{"formula": "Zr4HfMgN6", "sg": "C2/m, monoclinic", "case": "(201) slab", "xc": "r2SCAN", "surface energy [J/m²]": 1.87}
{"formula": "NiAs-type CuSn", "sg": "P63/mmc", "case": "at 300 K", "xc": "r2SCAN", "frequency below which heat is carried (50%) [cm-1]": 50, "frequency below which heat is carried (90%) [cm-1]": 142}
{"formula": "Hf2V3Ge", "sg": "P63/mmc", "xc": "r2SCAN", "net moment [μB per atom]": 0.17}
{"formula": "Cu2ZrS3", "sg": "C2/m", "case": "electrons", "xc": "r2SCAN with spin–orbit coupling", "remark": "The undoped crystal's own electrons and holes change the coefficient by 10 μV/K or more up to 10¹⁸ per cm³ at 600 K and up to 10¹⁹ at 900 K, and the second set's often at heavier doping and lower temperature too. Those values hang on the gap, and on giving electrons and holes the same relaxation time. r2SCAN usually makes a gap too narrow", "Seebeck coefficient at 600 K (doping 1e+18 per cm³) [μV/K]": -558, "Seebeck coefficient at 600 K (doping 1e+19 per cm³) [μV/K]": -398, "Seebeck coefficient at 600 K (doping 1e+20 per cm³) [μV/K]": -210, "Seebeck coefficient at 600 K (doping 1e+21 per cm³) [μV/K]": -52}